First-principles data

1. PtSnSe₄ in P-3m1, No. 164: PBE+D3(BJ) (remark: doubtful) bare c-axis plasma frequency ω_p,c 1.720 eV
2. TaWSi₄ in P4/mmm, No. 123: DFT-PBEsol (remark: doubtful) bare c-axis plasma frequency ω_p,c 2.235 eV